Simulation summary

Q: What does r²SCAN give for LaRh2Ge7 (space group Cmcm)?
A: The conventional cell volume is 1588 Å³ and the number of atoms in the cell is 80.

Task: estimate the GFN1-xTB (tight binding) result for Si$_3$CGe$_2$ (space group P3m1).
Answer: conventional cell volume 113.3 Å³ and number of formula units Z 1

Task: estimate the r²SCAN+U+rVV10 result for gamma-FeO(OH) (space group Cmc21).
Answer: conventional cell volume (Z = 4) 147.4 Å³ and volume per atom 9.210 Å³

Q: What does GGA-PBEsol give for Pb$_3$Zn$_5$S$_8$ (space group P3m1)?
A: The conventional cell volume (16 atoms) is 377.9 Å³ and the volume per atom is 23.62 Å³.